{"compound": "TiTa3Fe8", "space_group": "R3m", "method": "r2SCAN + SOC", "magnetocrystalline anisotropy coefficient [MJ/m³]": -2.53, "E_MAE [meV per magnetic atom]": -0.32, "magnetization due to electron spin [T]": 1.13}